First-principles data

[r2SCAN+rVV10] ordered HgTe0.25Se0.25S0.5 (#121): absorption cross section per particle volume (C_abs/V) for a small sphere immersed in water, 400 to 700 nm = 11 μm²/μm³, absorption cross section per particle volume (C_abs/V) for a small sphere immersed in water, 700 to 1350 nm = 3.1 μm²/μm³
[DFT-r2SCAN] Ni4BP (#123): absorption cross section per particle volume (C_abs/V) for a small sphere immersed in water, 400 to 700 nm = 19 μm²/μm³, absorption cross section per particle volume (C_abs/V) for a small sphere immersed in water, 700 to 1350 nm = 5.1 μm²/μm³
[DFT-r2SCAN] NiCu2Ga8 (#12): absorption cross section per particle volume (C_abs/V) for a small sphere immersed in water, 400 to 700 nm = 8.7 μm²/μm³, absorption cross section per particle volume (C_abs/V) for a small sphere immersed in water, 700 to 1350 nm = 1.9 μm²/μm³
[DFT-r2SCAN] Sc4TiPd5 (P4/mmm): absorption cross section per particle volume (C_abs/V) for a small sphere immersed in water, 400 to 700 nm = 30 μm²/μm³, absorption cross section per particle volume (C_abs/V) for a small sphere immersed in water, 700 to 1350 nm = 5.8 μm²/μm³